{"formula": "hexagonal CuBaP", "sg": "P-6m2", "xc": "vdW-DF2", "unit cell volume [Å³]": 76.90, "number of formula units Z": 1}
{"formula": "monoclinic NbTaSe5", "sg": "C2/m", "xc": "PBEsol", "unit cell volume [Å³]": 772.9, "number of formula units Z": 4, "volume per atom [Å³]": 27.60}
{"formula": "cubic Cu2GdMg", "sg": "Fm-3m", "xc": "HSE06", "unit cell volume [Å³]": 306.7, "number of formula units Z": 4, "volume per atom [Å³]": 19.17}
{"formula": "monoclinic SnCaSr2TeSe3", "sg": "Pm", "xc": "PBEsol", "unit cell volume (8 atoms) [Å³]": 235.6}
{"formula": "Pd2AuSn", "sg": "P4/mmm", "xc": "r²SCAN", "unit cell volume [Å³]": 135.3, "number of atoms in the cell": 8}
{"formula": "hexagonal V3Al3N8", "sg": "P-6", "xc": "PET-OMat-S (machine-learned potential)", "unit cell volume (Z = 1) [Å³]": 176.6}
{"formula": "tetragonal AlZn2AgS4", "sg": "I-42m", "xc": "r2SCAN+D3(BJ)", "unit cell volume [Å³]": 321.0, "number of formula units Z": 2}
{"formula": "CuSCN", "sg": "P63mc", "xc": "r²SCAN", "unit cell volume (8 atoms) [Å³]": 135.7}